DFT results

When monolayer WSi2N4 on Ti3C2Cl2 is calculated with r2SCAN+rVV10 with HSE06 band edges (remark: this method failed a lab check: a barrier's change between two contacts, against spectra), the electron barrier height is 1.88 eV and the hole barrier height is 0.818 eV.
When orthorhombic Li<sub>2</sub>PdO<sub>2</sub>(011) covered by cubic LaPd<sub>3</sub>(111) is calculated with r2SCAN+rVV10 with HSE06 band edges (remark: this method failed a lab check: a barrier's change between two metals on one substrate), the electron barrier height is 0.759 eV and the hole barrier height is 2.49 eV.
We ran r2SCAN with hybrid band edges on a GaN channel with an a-Ta<sub>2</sub>O<sub>5</sub> dielectric (remark: a learned potential made the glass; this method failed a lab check: barrier for electrons) and found that its conduction band discontinuity (insulator minus the semiconductor) is 1.355 eV.
We ran r2SCAN with HSE06 band edges on an In/AlP(001) Schottky junction (remark: this method failed a lab check: a barrier's change between two contacts on one III–V crystal; this method failed a lab check: a barrier's change between two nitrides or other such compounds on Si or Ge) and found that its electron barrier height is 0.99 eV and its hole barrier height is 1.27 eV.
We ran r2SCAN with HSE06 band edges on a PdTe<sub>2</sub>/ZnO(000-1) Schottky junction (remark: this method failed its lab check) and found that its electron barrier height is 1.25 eV and its hole barrier height is 1.25 eV.
We ran r2SCAN+rVV10 with HSE06 band edges on monolayer WS2 on Ru(0001) (remark: this method failed a lab check: a barrier's change between two contacts, against spectra) and found that its electron barrier height is 0.711 eV and its hole barrier height is 1.355 eV.
When a Tl(0001) contact to MoSSe monolayer (Se side down) is calculated with r2SCAN+rVV10 with HSE06 band edges (remark: this method failed a lab check: a barrier's change between two contacts, against spectra), the electron barrier height is 0.450 eV and the hole barrier height is 1.50 eV.
We ran r2SCAN with HSE06 band edges on a Ti<sub>5</sub>Ge<sub>3</sub>/InAs(001) Schottky junction (remark: this method failed a lab check: a barrier's change between two contacts on one III–V crystal; this method failed a lab check: a barrier's change between two nitrides or other such compounds on Si or Ge) and found that its electron barrier height is -0.249 eV and its hole barrier height is 0.498 eV.
We ran r2SCAN with HSE06 band edges on a Ti<sub>3</sub>Cu<sub>4</sub>/3C-SiC(110) Schottky junction (remark: this method failed its lab check) and found that its electron barrier height is 0.24 eV and its hole barrier height is 1.99 eV.
We ran r2SCAN with HSE06 band edges on a Ti<sub>2</sub>Ga<sub>3</sub>/Si(001) Schottky junction (remark: this method failed its lab check) and found that its electron barrier height is 0.30 eV and its hole barrier height is 0.81 eV.
We ran r2SCAN+rVV10 with HSE06 band edges on Pb(111) on YPO4(100) (zircon structure) and found that its electron barrier height is 3.38 eV.
When monolayer PtTe2 on Sb(0001) is calculated with r2SCAN+rVV10 with HSE06 band edges (remark: this method failed a lab check: a barrier's change between two contacts, against spectra), the electron barrier height is 0.412 eV and the hole barrier height is 0.239 eV.
We ran r2SCAN+rVV10 with HSE06 band edges on Fm-3m TiN(100) on P-3m1 Rb2PtC2(10-10) (remark: this method failed a lab check: a barrier's change between two metals on one substrate) and found that its electron barrier height is 1.24 eV and its hole barrier height is 0.244 eV.
When Mo(110) on LiTaO3(10−10) (lithium niobate structure) is calculated with r2SCAN+rVV10 with HSE06 band edges, the electron barrier height is 0.931 eV.
We ran r2SCAN with HSE06 band edges on a Pt<sub>2</sub>Sn<sub>3</sub>/AlP(001) Schottky junction (remark: this method failed its lab check) and found that its electron barrier height is 0.87 eV and its hole barrier height is 1.39 eV.
We ran r2SCAN+rVV10 with HSE06 band edges on tetragonal ZrO<sub>2</sub>(100) covered by orthorhombic Hf<sub>3</sub>AlN(010) (remark: this method failed a lab check: a barrier's change between two metals on one substrate) and found that its electron barrier height is 0.94 eV and its hole barrier height is 4.76 eV.
We ran r2SCAN+rVV10 with HSE06 band edges on Na(110)/Hf-ended SrHfO<sub>3</sub>(101) and found that its electron barrier height is 0.96 eV.
We ran r2SCAN+rVV10 with HSE06 band edges on tetragonal Ca<sub>4</sub>As<sub>2</sub>O(001) covered by hexagonal VB<sub>2</sub>(10-12) (remark: this method failed a lab check: a barrier's change between two metals on one substrate) and found that its electron barrier height is 0.589 eV and its hole barrier height is 1.27 eV.
We ran r2SCAN with HSE06 band edges on an Ir<sub>2</sub>Si/Si(111) Schottky junction, with P segregated at the interface (remark: this method failed its lab check) and found that its electron barrier height is 0.71 eV and its hole barrier height is 0.41 eV.
When Pd(001)/zinc blende-structured BN(110) is calculated with r2SCAN+rVV10 with HSE06 band edges, the electron barrier height is 3.18 eV.
We ran r2SCAN with HSE06 band edges on a Hf<sub>5</sub>Ge<sub>3</sub>/SiGe(001) Schottky junction and found that its electron barrier height is 0.55 eV and its hole barrier height is 0.49 eV.
We ran r2SCAN+rVV10 with HSE06 band edges on orthorhombic Ca<sub>2</sub>Ga<sub>2</sub>O<sub>5</sub>(010) covered by tetragonal TiAl<sub>3</sub>(112) (remark: this method failed a lab check: a barrier's change between two metals on one substrate) and found that its electron barrier height is 0.320 eV and its hole barrier height is 3.68 eV.
When Fm-3m Pb(111) on Fm-3m Li2O(111) is calculated with r2SCAN+rVV10 with HSE06 band edges (remark: this method failed a lab check: a barrier's change between two metals on one substrate), the electron barrier height is 4.70 eV and the hole barrier height is 1.97 eV.
We ran r2SCAN with HSE06 band edges on a TiNi/CdZnTe<sub>2</sub>(001) Schottky junction (remark: this method failed its lab check) and found that its electron barrier height is 0.43 eV and its hole barrier height is 1.05 eV.
We ran r2SCAN+rVV10 with HSE06 band edges on orthorhombic AlInN<sub>2</sub>(010) [wurtzite (10-10)] covered by cubic SrHg(111) (remark: this method failed a lab check: a barrier's change between two metals on one substrate) and found that its electron barrier height is 0.86 eV and its hole barrier height is 1.65 eV.
We ran r2SCAN with HSE06 band edges on a Ca<sub>5</sub>Si<sub>3</sub>/Si(001) Schottky junction, with Pd segregated at the interface (remark: this method failed its lab check) and found that its electron barrier height is 0.73 eV and its hole barrier height is 0.39 eV.
When Im-3m V(110) on C2/m As2Te3(001) is calculated with r2SCAN+rVV10 with HSE06 band edges (remark: this method failed a lab check: a barrier's change between two metals on one substrate), the electron barrier height is -0.118 eV and the hole barrier height is 0.783 eV.
When a PdBi<sub>2</sub>/β-Ga<sub>2</sub>O<sub>3</sub>(001) Schottky junction is calculated with r2SCAN with HSE06 band edges (remark: this method failed its lab check), the electron barrier height is 1.16 eV and the hole barrier height is 3.02 eV.
We ran r2SCAN with HSE06 band edges on Sc2Pt on Si(110) (remark: this method failed its lab check) and found that its electron barrier height is 0.21 eV and its hole barrier height is 0.91 eV.
When Cmcm HfSi2(001) on F-43m ScPdSb(110) is calculated with r2SCAN+rVV10 with HSE06 band edges (remark: this method failed a lab check: a barrier's change between two metals on one substrate), the electron barrier height is 0.43 eV and the hole barrier height is -0.03 eV.
When cubic K<sub>2</sub>Pt(110) covered by AuCu3-type TmIn<sub>3</sub>(110) is calculated with r2SCAN+rVV10 with HSE06 band edges (remark: this method failed a lab check: a barrier's change between two metals on one substrate; 4f levels left out), the electron barrier height is 0.17 eV and the hole barrier height is 1.66 eV.
We ran r2SCAN+rVV10 with HSE06 band edges on a Cu(100) contact to TiS<sub>3</sub> monolayer (remark: the sheet didn't stay whole; this method failed a lab check: a barrier's change between two contacts, against spectra) and found that its electron barrier height is 0.304 eV and its hole barrier height is 0.811 eV.